First-principles data

We ran DFT-r2SCAN on triclinic Cs2CrS2 in P-1, triclinic and found that its conventional cell volume is 649.6 Å³ and its number of formula units Z is 4.
We ran DFT-PBE on InGaN2 in P3m1 and found that its conventional cell volume (4 atoms) is 55.62 Å³.
When Sc2GeTe4 in C2/m is calculated with vdW-DF3-opt2, the conventional cell volume is 409.9 Å³ and the number of atoms in the cell is 14.
When monoclinic In4PAs3 in Cm, monoclinic is calculated with LAK, the conventional cell volume (16 atoms) is 466.2 Å³.
We ran SevenNet-l3i5 (machine-learned potential) on trigonal Li2ZnSi3 in P3m1, trigonal and found that its conventional cell volume (Z = 1) is 93.81 Å³.
We ran DFT-r2SCAN on monoclinic Li10Hf2MoN8 in P2_1, monoclinic and found that its conventional cell volume is 414.5 Å³ and its number of atoms in the cell is 42.
We ran MACE-MPA-0 (machine-learned potential) on monoclinic Lu2GeSiO7 in Cm, monoclinic and found that its conventional cell volume (22 atoms) is 290.8 Å³.
We ran r²SCAN+rVV10 on orthorhombic Ba2LaInSe5 in Cmc2_1, orthorhombic and found that its conventional cell volume (36 atoms) is 1112 Å³ and its volume per atom is 30.88 Å³.
We ran DFT-r2SCAN on rhombohedral LaCdPS in R-3m, rhombohedral and found that its conventional cell volume (hexagonal axes) is 600.8 Å³ and its number of formula units Z is 6.
We ran DFT-HSE06 on orthorhombic Na5TlSe4 in I222, orthorhombic and found that its conventional cell volume (20 atoms) is 577.8 Å³.
We ran HISS+SOC on cubic PdSnTe in F-43m, cubic and found that its conventional cell volume is 293.7 Å³, its number of atoms in the cell is 12 and its volume per atom is 24.47 Å³.
We ran LAK on Bi2O2Se in I4/mmm and found that its conventional cell volume (Z = 2) is 196.8 Å³.
When monoclinic In4SSe in C2/m, monoclinic is calculated with vdW-DF-cx, the conventional cell volume is 322.3 Å³ and the number of atoms in the cell is 12.
When orthorhombic NaFeO3 in Fddd, orthorhombic is calculated with r²SCAN+U, the conventional cell volume (80 atoms) is 885.6 Å³.
We ran rev-vdW-DF2 on B2 WMo in Pm-3m and found that its conventional cell volume is 31.53 Å³ and its number of formula units Z is 1.
We ran rVV10 on trigonal ZrMn2S6 in P-3m1, trigonal and found that its conventional cell volume (9 atoms) is 177.4 Å³ and its volume per atom is 19.71 Å³.
When cubic K2CrAgBr6 in Fm-3m, cubic is calculated with DFT-PBEsol, the conventional cell volume (40 atoms) is 1144 Å³.
When Ti2Ru4AgAl3 in P4mm is calculated with DFT-r2SCAN, the conventional cell volume is 143.5 Å³, the number of atoms in the cell is 10 and the volume per atom is 14.35 Å³.
When tetragonal Li2CaOSe in P4/mmm, tetragonal is calculated with r²SCAN+D4, the conventional cell volume (Z = 1) is 76.69 Å³.
We ran PET-OMat-S (machine-learned potential) on rhombohedral TiW2Mo3Co7 in R3m, rhombohedral and found that its conventional cell volume (hexagonal axes) is 495.6 Å³, its number of atoms in the cell is 39 and its volume per atom is 12.71 Å³.
We ran DFT-PBE on tetragonal Ga2InN3 in I4/mmm, tetragonal and found that its conventional cell volume is 131.6 Å³ and its number of formula units Z is 2.
When trigonal NiWSe2Cl2 in P3m1, trigonal is calculated with r²SCAN+rVV10, the conventional cell volume is 121.1 Å³, the number of atoms in the cell is 6 and the volume per atom is 20.19 Å³.
When triclinic Pb2Mn(HF2)F8 in P-1, triclinic is calculated with r²SCAN+U, the conventional cell volume is 173.6 Å³ and the number of formula units Z is 1.
When SrTi2HfO6 in R32 is calculated with DFT-PBE, the conventional cell volume (hexagonal axes) is 358.0 Å³ and the number of atoms in the cell is 30.